Q: What does r2SCAN+rVV10 give for Rb2CaUSe4 [P2/m]?
A: The effective DOS Nv (T = 300 K) is 8.6e+19 per cm³, the splitting between the top valence band and the next same-spin band is 0.37 eV and the absolute energy difference between the majority- and minority-spin VBMs is 1.17 eV.

Task: estimate the r2SCAN+U result for Co1 Ge1 O6 Rh2 [R3, rhombohedral].
Answer: effective DOS Nv (T = 300 K) 8.2e+20 per cm³, splitting between the top valence band and the next same-spin band 0.00 eV and absolute energy difference between the majority- and minority-spin VBMs 0.10 eV

Q: What does r2SCAN+rVV10 give for Br6 Gd1 In2 Na1 [C2, monoclinic]?
A: The effective DOS Nv (T = 300 K) is 2.3e+20 per cm³, the splitting between the top valence band and the next same-spin band is 0.42 eV and the absolute energy difference between the majority- and minority-spin VBMs is 0.02 eV.

Q: What does r²SCAN give for K3 Np1 O4 [P2/c, monoclinic]?
A: The effective DOS Nv (T = 300 K) is 1.1e+21 per cm³, the splitting between the top valence band and the next same-spin band is 0.03 eV and the absolute energy difference between the majority- and minority-spin VBMs is 1.85 eV.

Q: What does r2SCAN+U give for Ca1 O6 Ta1 W1 [P4₂nm, tetragonal]?
A: The effective DOS Nv (T = 300 K) is 9.6e+20 per cm³, the splitting between the top valence band and the next same-spin band is 0.00 eV and the absolute energy difference between the majority- and minority-spin VBMs is 1.33 eV.

Task: estimate the r²SCAN result for Ba1 Cu2 O8 P2 [P-1, triclinic].
Answer: effective DOS Nv (T = 300 K) 6.2e+20 per cm³, splitting between the top valence band and the next same-spin band 0.00 eV and absolute energy difference between the majority- and minority-spin VBMs 0.11 eV

Task: estimate the r²SCAN result for Cr2 Na3 S6 Sb1 [C2/m, monoclinic].
Answer: effective DOS Nv (T = 300 K) 3.3e+19 per cm³, splitting between the top valence band and the next same-spin band 1.47 eV and absolute energy difference between the majority- and minority-spin VBMs 0.58 eV

Task: estimate the r2SCAN+U result for K2CeTa5O15 [P4/mbm].
Answer: effective DOS Nv (T = 300 K) 9.8e+20 per cm³, splitting between the top valence band and the next same-spin band 0.00 eV and absolute energy difference between the majority- and minority-spin VBMs 1.85 eV

Q: What does r2SCAN+U give for La1 O12 Ti4 Y3 [Pm, monoclinic]?
A: The effective DOS Nv (T = 300 K) is 7.7e+20 per cm³ and the splitting between the top valence band and the next same-spin band is 0.02 eV.

Task: estimate the r2SCAN+U+rVV10 result for Cl6 K1 Mn1 Sr1 [C2/c, monoclinic].
Answer: effective DOS Nv (T = 300 K) 9.6e+20 per cm³, splitting between the top valence band and the next same-spin band 0.00 eV and absolute energy difference between the majority- and minority-spin VBMs 0.43 eV

Q: What does r2SCAN+U give for CrNpF6 [R-3]?
A: The effective DOS Nv (T = 300 K) is 2.5e+21 per cm³ and the splitting between the top valence band and the next same-spin band is 0.13 eV.

Q: What does r2SCAN+U give for B1 H1 K1 O9 P2 V1 [P-1, triclinic]?
A: The effective DOS Nv (T = 300 K) is 3.4e+20 per cm³, the splitting between the top valence band and the next same-spin band is 0.06 eV and the absolute energy difference between the majority- and minority-spin VBMs is 1.79 eV.

Task: estimate the r2SCAN+U result for CuCo₂O₄ (copper cobaltite) [I4₁/amd, tetragonal].
Answer: effective DOS Nv (T = 300 K) 6e+20 per cm³, splitting between the top valence band and the next same-spin band 0.00 eV and absolute energy difference between the majority- and minority-spin VBMs 0.29 eV

Task: estimate the r2SCAN+U+rVV10 result for Cl5 Fe1 I1 [C2/c, monoclinic].
Answer: effective DOS Nv (T = 300 K) 3.6e+19 per cm³, splitting between the top valence band and the next same-spin band 0.26 eV and absolute energy difference between the majority- and minority-spin VBMs 0.55 eV

Task: estimate the r2SCAN+U result for Ni1 O6 Te1 Zn2 [C2/c, monoclinic].
Answer: effective DOS Nv (T = 300 K) 3.1e+20 per cm³, splitting between the top valence band and the next same-spin band 0.00 eV and absolute energy difference between the majority- and minority-spin VBMs 0.50 eV

Task: estimate the r2SCAN+U result for Co3 F12 Rb2 Zn1 [P-1, triclinic].
Answer: effective DOS Nv (T = 300 K) 4.3e+20 per cm³, splitting between the top valence band and the next same-spin band 0.11 eV and absolute energy difference between the majority- and minority-spin VBMs 0.55 eV

Task: estimate the r2SCAN+rVV10 result for Mo1 Te4 V1 [P-6m2, hexagonal].
Answer: effective DOS Nv (T = 300 K) 4.2e+19 per cm³, splitting between the top valence band and the next same-spin band 0.13 eV and absolute energy difference between the majority- and minority-spin VBMs 0.02 eV

Task: estimate the r²SCAN result for Cs2 O6 Os1 Rb3 [C2/m, monoclinic].
Answer: effective DOS Nv (T = 300 K) 9e+20 per cm³, splitting between the top valence band and the next same-spin band 1.68 eV and absolute energy difference between the majority- and minority-spin VBMs 1.46 eV

Q: What does r2SCAN+U give for Ag2 O8 P2 V1 [P2₁/c, monoclinic]?
A: The effective DOS Nv (T = 300 K) is 2.8e+20 per cm³, the splitting between the top valence band and the next same-spin band is 0.07 eV and the absolute energy difference between the majority- and minority-spin VBMs is 0.12 eV.

Task: estimate the r2SCAN+rVV10 result for Rb3YNp2S6 [C2/m].
Answer: effective DOS Nv (T = 300 K) 5.3e+19 per cm³, splitting between the top valence band and the next same-spin band 0.00 eV and absolute energy difference between the majority- and minority-spin VBMs 2.12 eV

Q: What does r2SCAN+U give for Fe₂(OH)₃Cl (ferrous hydroxychloride) [C2/m, monoclinic]?
A: The effective DOS Nv (T = 300 K) is 1.1e+21 per cm³, the splitting between the top valence band and the next same-spin band is 0.34 eV and the absolute energy difference between the majority- and minority-spin VBMs is 0.36 eV.